Computed values

Task: estimate the r2SCAN result for Ti2Rh9Zn (P4/mmm).
Answer: energy above the convex hull 29 meV/atom, E_coh per atom 5.49 eV atom⁻¹, DOS(E_F) 0.96 per eV per atom, band-structure Sommerfeld coefficient γ_band 27.1 mJ/(mol K²) and density 10.85 g/cm³

Task: estimate the r2SCAN result for K2Hg2F7 (Cmmm).
Answer: energy above the convex hull 82 meV/atom, E_coh per atom 2.76 eV atom⁻¹, DOS(E_F) 0.54 per eV per atom, band-structure Sommerfeld coefficient γ_band 14.0 mJ/(mol K²), density 5.54 g/cm³ and formation enthalpy with spin-orbit coupling -1.966 eV atom⁻¹

Q: What does PBEsol+DMFT give for Ca2PdNiZn (Imm2)?
A: The Sommerfeld constant is 6.320 mJ/(mol K²).

Task: estimate the r²SCAN+U result for NiVO3 (P-1).
Answer: Cv (T = 50 K) 7.0 J/(mol K), Cv (T = 100 K) 30.5 J/(mol K), Cv (T = 200 K) 71.5 J/(mol K), Cv (T = 298 K) 93.0 J/(mol K), Cv (T = 600 K) 115.0 J/(mol K) and Cv (T = 1000 K) 121.0 J/(mol K)

Task: estimate the r²SCAN+rVV10 result for Tl2Sn2Se3 (C2/m).
Answer: energy above the convex hull 16 meV/atom, E_coh per atom 3.26 eV atom⁻¹, DOS(E_F) 0.001 per eV per atom, band-structure Sommerfeld coefficient γ_band 0.014 mJ/(mol K²), density 7.22 g/cm³ and formation enthalpy with spin-orbit coupling -0.408 eV atom⁻¹

Task: estimate the r2SCAN result for Ca3Ga2Ge3O12 garnet.
Answer: Cv (T = 50 K) 34 J/(mol K), Cv (T = 100 K) 134 J/(mol K), Cv (T = 200 K) 288 J/(mol K), Cv (T = 298 K) 370 J/(mol K), Cv (T = 600 K) 458 J/(mol K) and Cv (T = 1000 K) 484 J/(mol K)

Task: estimate the r2SCAN result for BaSrGe (F-43m).
Answer: softest optical mode frequency at q = 0 (negative if unstable) 98.79 cm^-1, directionally averaged linear coefficient of thermal expansion (CTE) at room temperature 15.31 10⁻⁶/K, heat-capacity-weighted average of the mode Grüneisen parameters at room temperature 1.188, Cp (300 K) 74.79 J/(mol K) and S_298.15 144.03 J/(mol K)

Q: What does r2SCAN give for ErScS3 (Pnma)?
A: The Cv (T = 50 K) is 28.0 J/(mol K), the Cv (T = 100 K) is 65.5 J/(mol K), the Cv (T = 200 K) is 102.0 J/(mol K), the Cv (T = 298 K) is 113.5 J/(mol K), the Cv (T = 600 K) is 121.5 J/(mol K) and the Cv (T = 1000 K) is 123.5 J/(mol K).

In experiments on CuCr2O4 (I41/amd), the heat capacity is 148.08 J/(mol K) (298 K).
Task: estimate the r²SCAN+U, quasi-harmonic to first order, at constant pressure, with the electrons' part, if any result for copper chromite (CuCr2O4) (I41/amd).
Answer: heat capacity at constant pressure at room temperature (r2SCAN+U) 130.9 J/(mol K)

Task: estimate the r2SCAN result for Cu2PdSiSe4 (I-42m).
Answer: energy above the convex hull 90 meV/atom, E_coh per atom 3.64 eV atom⁻¹, DOS(E_F) 0.45 per eV per atom, band-structure Sommerfeld coefficient γ_band 8.40 mJ/(mol K²) and density 5.69 g/cm³

Q: What does r2SCAN give for RhBiSb (P21/c)?
A: The energy above the convex hull is 0.0 meV/atom, the E_coh per atom is 3.80 eV atom⁻¹, the DOS(E_F) is 0.09 per eV per atom, the band-structure Sommerfeld coefficient γ_band is 0.66 mJ/(mol K²), the density is 10.21 g/cm³ and the formation enthalpy with spin-orbit coupling is -0.340 eV atom⁻¹.

Task: estimate the r2SCAN result for SrNi2In (R-3m).
Answer: energy above the convex hull 82 meV/atom, E_coh per atom 3.57 eV atom⁻¹, DOS(E_F) 0.67 per eV per atom, band-structure Sommerfeld coefficient γ_band 6.28 mJ/(mol K²) and density 6.11 g/cm³

Q: What does r2SCAN give for Mg13Fe (C2/m)?
A: The energy above the convex hull is 72 meV/atom, the E_coh per atom is 1.85 eV atom⁻¹, the DOS(E_F) is 0.40 per eV per atom, the band-structure Sommerfeld coefficient γ_band is 13.2 mJ/(mol K²) and the density is 2.03 g/cm³.

Q: What does r²SCAN, harmonic give for Ta3MoTc3 (Cmmm)?
A: The first phonon band gap edge ratio from r2SCAN (upper/lower, 1 when there is no gap) is 1, the E_ZPE (r2SCAN) is 34.2 meV/atom and the r2SCAN vibrational entropy at 298 K is 209.3 J/(mol K).

Q: What does r2SCAN give for BaAu6Ga2Ge2 (P-1)?
A: The energy above the convex hull is 124 meV/atom, the E_coh per atom is 3.52 eV atom⁻¹, the DOS(E_F) is 0.33 per eV per atom, the band-structure Sommerfeld coefficient γ_band is 8.6 mJ/(mol K²), the density is 10.25 g/cm³ and the formation enthalpy with spin-orbit coupling is -0.255 eV atom⁻¹.

Q: What does r2SCAN give for CuSn in which Fe and Sb respectively replace 2 of 10 Cu and 2 of 10 Sn atoms?
A: The reaction volume change ΔV/V_0 (elements → compound) is -6.14 %, the formation enthalpy is -0.00228 eV/atom and the decomposition energy (compound minus competing phases) is 0.039 eV/atom.

Task: estimate the PBEsol+DMFT result for Nb2MnFeIr2Al2 (P-4m2) (+1.5% (001) biaxial strain, out-of-plane dimension fixed).
Answer: Sommerfeld constant 39.456 mJ/(mol K²)

Task: estimate the r2SCAN result for yttrium oxycyanamide (Y2O2(CN2)) (P-3m1).
Answer: Cv (T = 50 K) 14.7 J/(mol K), Cv (T = 100 K) 52.5 J/(mol K), Cv (T = 200 K) 101.5 J/(mol K), Cv (T = 298 K) 126.0 J/(mol K), Cv (T = 600 K) 153.3 J/(mol K) and Cv (T = 1000 K) 164.5 J/(mol K)

Task: estimate the r2SCAN result for Ba2Zn4GaAl3 (P-4m2).
Answer: energy above the convex hull 59 meV/atom, E_coh per atom 2.63 eV atom⁻¹, DOS(E_F) 0.45 per eV per atom, band-structure Sommerfeld coefficient γ_band 10.5 mJ/(mol K²) and density 5.09 g/cm³

Q: What does PBEsol+DMFT give for TiCrAl6 (P4/mmm)?
A: The Sommerfeld constant is 108.72 mJ/(mol K²).

Task: estimate the r2SCAN result for Sc2Ni3Al (P63/mmc).
Answer: energy above the convex hull 0.0 meV/atom, E_coh per atom 4.86 eV atom⁻¹, DOS(E_F) 0.65 per eV per atom, band-structure Sommerfeld coefficient γ_band 9.12 mJ/(mol K²) and density 5.69 g/cm³

Q: What does r2SCAN give for NiRh14Ir (Amm2)?
A: The energy above the convex hull is 32 meV/atom, the E_coh per atom is 5.47 eV atom⁻¹, the DOS(E_F) is 1.24 per eV per atom, the band-structure Sommerfeld coefficient γ_band is 46.9 mJ/(mol K²), the density is 12.88 g/cm³ and the formation enthalpy with spin-orbit coupling is 0.024 eV atom⁻¹.

Q: What does a learned potential, quasi-harmonic to first order, at constant pressure, on a structure that the potential relaxed and DFT didn't give for Cs2CaCdF6 (Fm-3m)?
A: The MLIP-predicted specific heat at constant pressure at room temperature is 232 J/(mol K).

Task: estimate the r2SCAN result for LaPd2Ga (R-3m).
Answer: energy above the convex hull 34 meV/atom, E_coh per atom 4.61 eV atom⁻¹, DOS(E_F) 0.54 per eV per atom, band-structure Sommerfeld coefficient γ_band 5.08 mJ/(mol K²) and density 8.44 g/cm³

Task: estimate the r²SCAN+U result for TlCrP2O7 (P21/c).
Answer: phonon contribution to the entropy (T = 50 K) 26 J/(mol K), phonon contribution to the entropy (T = 100 K) 66 J/(mol K), phonon contribution to the entropy (T = 200 K) 142 J/(mol K), phonon contribution to the entropy (T = 298 K) 207 J/(mol K), phonon contribution to the entropy (T = 600 K) 354 J/(mol K) and phonon contribution to the entropy (T = 1000 K) 482 J/(mol K)

Task: estimate the r2SCAN result for LaYPdPt (Amm2).
Answer: energy above the convex hull 20 meV/atom, E_coh per atom 5.55 eV atom⁻¹, DOS(E_F) 0.63 per eV per atom, band-structure Sommerfeld coefficient γ_band 5.96 mJ/(mol K²), density 9.25 g/cm³ and formation enthalpy with spin-orbit coupling -1.070 eV atom⁻¹

Task: estimate the PBEsol result for Zr2AlB6 (R-3m).
Answer: directionally averaged linear coefficient of thermal expansion (CTE) at room temperature 6.180 10⁻⁶/K, heat-capacity-weighted average of the mode Grüneisen parameters at room temperature 1.514, Cp (300 K) 146.70 J/(mol K) and S_298.15 112.23 J/(mol K)

Q: What does r2SCAN give for Ta4W3Fe (Pmmm)?
A: The energy above the convex hull is 42 meV/atom, the E_coh per atom is 7.61 eV atom⁻¹, the DOS(E_F) is 0.49 per eV per atom, the band-structure Sommerfeld coefficient γ_band is 9.28 mJ/(mol K²), the density is 17 g/cm³ and the formation enthalpy with spin-orbit coupling is -0.061 eV atom⁻¹.

Q: What does r2SCAN give for Mn3GeC (I4/mcm)?
A: The E_coh per atom is 4.35 eV atom⁻¹, the DOS(E_F) is 0.31 per eV per atom, the band-structure Sommerfeld coefficient γ_band is 3.65 mJ/(mol K²) and the density is 7.12 g/cm³.

Q: What does r2SCAN give for Sc5MgCu4 (P4/mmm)?
A: The energy above the convex hull is 4 meV/atom, the E_coh per atom is 3.97 eV atom⁻¹, the DOS(E_F) is 0.65 per eV per atom, the band-structure Sommerfeld coefficient γ_band is 15.4 mJ/(mol K²) and the density is 4.57 g/cm³.

Task: estimate the PBEsol+DMFT result for MgLaNi2P2 (P-3m1).
Answer: Sommerfeld constant 7.434 mJ/(mol K²)

Q: What does r2SCAN give for La2PdPt3In2 (P3m1)?
A: The energy above the convex hull is 11 meV/atom, the E_coh per atom is 5.22 eV atom⁻¹, the DOS(E_F) is 0.47 per eV per atom, the band-structure Sommerfeld coefficient γ_band is 8.88 mJ/(mol K²), the density is 11.28 g/cm³ and the formation enthalpy with spin-orbit coupling is -0.964 eV atom⁻¹.